Calculated properties

HSE12 run on tetragonal Mg2ScNi3 (P4/mmm) finished: electronic density of states near the Fermi level (within about 0.2 eV) = 0.266 states/eV per atom
r²SCAN+U run on trigonal Cu2AlCrO4 (P-3m1) finished: elastic tensor component C11 = 266 GPa, elastic tensor component C12 = 81.5 GPa, elastic tensor component C13 = 118 GPa, elastic tensor component C33 = 550 GPa, elastic tensor component C44 = 37.1 GPa, elastic tensor component C14 = 4.1 GPa